Calculated properties

## triclinic NaGdTi16Ge14O48 (P1, #1)
r2SCAN+U+rVV10 results
remark: the magnetic order is undecided
net moment: 7.00 μB/formula unit